Simulation summary

We ran PBEsol on wurtzite ZnSe [P63mc] and found that its energy relative to the rock-salt phase is -254.3 meV/atom.